First-principles data

Crystal & Symmetry & Method & Calculated energy difference ΔE (absorption onset minus band gap) [eV] & Direct absorption edge (α = 10 μm⁻¹) [eV] & Absorption coefficient at 589 nm from direct transitions [per μm] & Ideal PCE at 0.5 μm absorber thickness (direct transitions only) [%] \\
\hline
monoclinic GaI$_{4}$U & C2/m, no. 12 & r2SCAN+rVV10 shifted to the HSE06 gap & 0.08 & 4.13 & 5.6 & 22.9 \\
monoclinic Cs$_{2}$Cu$_{4}$La$_{4}$S$_{9}$ & C2/m, no. 12 & r2SCAN+rVV10 shifted to the HSE06 gap & 1.31 & 2.77 & 0.16 & 7.4 \\